Ba5Bi2O2 (C2/m), electrons / r²SCAN with spin–orbit coupling (remark: The undoped crystal's own electrons and holes change the coefficient by 10 μV/K or more up to 10¹⁸ per cm³ at 900 K, and the second set's often at heavier doping and lower temperature too. Those values hang on the gap, and on giving electrons and holes the same relaxation time. r2SCAN usually makes a gap too narrow. HSE06 gives these bands a gap of 1.11 eV) / maximum PF/τ at 300 K: 6.5 ×10¹⁰ W/(m K² s) / maximum PF/τ at 600 K: 20 ×10¹⁰ W/(m K² s) / maximum PF/τ at 900 K: 33 ×10¹⁰ W/(m K² s)
GaInCuAgTe4 (I-4), electrons / HSE06 with spin–orbit coupling / maximum PF/τ at 300 K: 3.1 ×10¹⁰ W/(m K² s) / maximum PF/τ at 600 K: 11 ×10¹⁰ W/(m K² s) / maximum PF/τ at 900 K: 25 ×10¹⁰ W/(m K² s)
MgBa3Ge2 (Ibam), electrons / r²SCAN with spin–orbit coupling (remark: The undoped crystal's own electrons and holes change the coefficient by 10 μV/K or more up to 10¹⁹ per cm³ at 600 K and up to 10²⁰ at 900 K, and the second set's often at heavier doping and lower temperature too. Those values hang on the gap, and on giving electrons and holes the same relaxation time. r2SCAN usually makes a gap too narrow. HSE06 gives these bands a gap of 0.46 eV) / maximum PF/τ at 300 K: 8.7 ×10¹⁰ W/(m K² s) / maximum PF/τ at 600 K: 22 ×10¹⁰ W/(m K² s) / maximum PF/τ at 900 K: 32 ×10¹⁰ W/(m K² s)
YTlS2 (R-3m), electrons / HSE06 with spin–orbit coupling / maximum PF/τ at 300 K: 14 ×10¹⁰ W/(m K² s) / maximum PF/τ at 600 K: 37 ×10¹⁰ W/(m K² s) / maximum PF/τ at 900 K: 64 ×10¹⁰ W/(m K² s)
BiTeS (C2/m), electrons / HSE06 with spin–orbit coupling / maximum power factor divided by relaxation time at 300 K with a Seebeck coefficient magnitude of at least 100 μV/K: 31 ×10¹⁰ W/(m K² s)
BeZnTe2 (Pmn21), holes / r²SCAN with spin–orbit coupling / maximum power factor divided by relaxation time at 300 K with a Seebeck coefficient magnitude of at least 100 μV/K: 5.4 ×10¹⁰ W/(m K² s)
CuScSeS (C2/m), holes / HSE06 with spin–orbit coupling / maximum PF/τ at 300 K: 9.5 ×10¹⁰ W/(m K² s) / maximum PF/τ at 600 K: 31 ×10¹⁰ W/(m K² s) / maximum PF/τ at 900 K: 57 ×10¹⁰ W/(m K² s)
SbS2 (C2/m), holes / HSE06 with spin–orbit coupling / maximum PF/τ at 300 K: 16 ×10¹⁰ W/(m K² s) / maximum PF/τ at 600 K: 41 ×10¹⁰ W/(m K² s) / maximum PF/τ at 900 K: 62 ×10¹⁰ W/(m K² s)